Compound	Space group	Method	Result
tetragonal cesium thallium neptunium oxide Cs<sub>4</sub>TlNp<sub>3</sub>O<sub>12</sub>	I4/mmm	r²SCAN+U	electrons per atom (filled shells, Np 6d) 1.7; band centre from the valence band top (filled shells, Np 6d) -3.19 eV; electrons per atom (filled shells, Np 5f) 3.6; band centre from the valence band top (filled shells, Np 5f) -1.66 eV; electrons per atom (filled shells, O 2p) 4.6; band centre from the valence band top (filled shells, O 2p) -2.04 eV
monoclinic GeRhSiY<sub>2</sub>	C2/m	r2SCAN	electrons per atom (filled shells, Y 4d) 2.0; band centre from the Fermi level (filled shells, Y 4d) -2.37 eV; electrons per atom (filled shells, Rh 4d) 8.4; band centre from the Fermi level (filled shells, Rh 4d) -2.66 eV; electrons per atom (filled shells, Ge 4s) 1.4; band centre from the Fermi level (filled shells, Ge 4s) -8.96 eV
monoclinic intermetallic Ca<sub>8</sub>AuSn<sub>2</sub>	C2/m	r2SCAN	electrons per atom (filled shells, Au 5d) 9.8; band centre from the Fermi level (filled shells, Au 5d) -4.73 eV; electrons per atom (filled shells, Sn 5s) 1.7; band centre from the Fermi level (filled shells, Sn 5s) -7.45 eV; electrons per atom (filled shells, Sn 5p) 4.5; band centre from the Fermi level (filled shells, Sn 5p) -2.01 eV
tetragonal intermetallic Ti<sub>2</sub>Ta<sub>2</sub>In	I4/mmm	r2SCAN	electrons per atom (filled shells, In 5p) 2.6; band centre from the Fermi level (filled shells, In 5p) -2.61 eV
antiperovskite Yb3SnO	Pm-3m	r2SCAN	electrons per atom (filled shells, Sn 5p) 2.9; band centre from the Fermi level (filled shells, Sn 5p) -2.31 eV; electrons per atom (filled shells, O 2p) 4.9; band centre from the Fermi level (filled shells, O 2p) -5.90 eV
hexagonal intermetallic Hf<sub>2</sub>Co<sub>3</sub>Ga	P6<sub>3</sub>/mmc	r2SCAN	electrons per atom (filled shells, Ga 4p) 2.8; band centre from the Fermi level (filled shells, Ga 4p) -3.39 eV
orthorhombic intermetallic NiCu<sub>4</sub>Sn	Pmmn	r2SCAN	electrons per atom (filled shells, Ni 3d) 9.0; band centre from the Fermi level (filled shells, Ni 3d) -1.53 eV; electrons per atom (filled shells, Cu 3d) 9.8; band centre from the Fermi level (filled shells, Cu 3d) -3.27 eV; electrons per atom (filled shells, Sn 5s) 1.5; band centre from the Fermi level (filled shells, Sn 5s) -8.44 eV
orthorhombic intermetallic La<sub>2</sub>Ru<sub>3</sub>Ga<sub>5</sub>	Ibam	r2SCAN	electrons per atom (filled shells, Ga 4s) 1.1; band centre from the Fermi level (filled shells, Ga 4s) -6.32 eV; electrons per atom (filled shells, Ga 4p) 2.0; band centre from the Fermi level (filled shells, Ga 4p) -2.83 eV
tetragonal intermetallic ZrRuIr<sub>2</sub>	P4/mmm	r2SCAN	electrons per atom (filled shells, Zr 4d) 3.0; band centre from the Fermi level (filled shells, Zr 4d) -3.01 eV; electrons per atom (filled shells, Ru 4d) 7.3; band centre from the Fermi level (filled shells, Ru 4d) -2.36 eV; electrons per atom (filled shells, Ir 5d) 7.9; band centre from the Fermi level (filled shells, Ir 5d) -3.00 eV
triclinic CCuK<sub>2</sub>O<sub>7</sub>P	P-1	r2SCAN	electrons per atom (filled shells, K 3p) 6.0; band centre from the valence band top (filled shells, K 3p) -11.41 eV; electrons per atom (filled shells, Cu 3d) 9.1; band centre from the valence band top (filled shells, Cu 3d) -2.86 eV; electrons per atom (filled shells, C 2p) 1.4; band centre from the valence band top (filled shells, C 2p) -6.80 eV
cubic scandium ruthenium rhodium germanide ScRuRhGe	F-43m	r2SCAN	electrons per atom (filled shells, Ge 4s) 1.3; band centre from the Fermi level (filled shells, Ge 4s) -10.11 eV; electrons per atom (filled shells, Ge 4p) 2.8; band centre from the Fermi level (filled shells, Ge 4p) -4.65 eV
monoclinic protactinium molybdenum oxide PaMoO<sub>5</sub>	C2/c	r2SCAN	electrons per atom (filled shells, Pa 6d) 1.5; band centre from the valence band top (filled shells, Pa 6d) -5.37 eV; electrons per atom (filled shells, Pa 5f) 1.5; band centre from the valence band top (filled shells, Pa 5f) -4.00 eV; electrons per atom (filled shells, Mo 4d) 3.5; band centre from the valence band top (filled shells, Mo 4d) -5.38 eV